First-principles data

| crystal | symmetry | method | conventional cell volume (Z = 4) [Å³] | volume per atom [Å³] |
|---|---|---|---|---|
| CuLiTe | F-43m | HSEsol | 235.9 | 19.66 |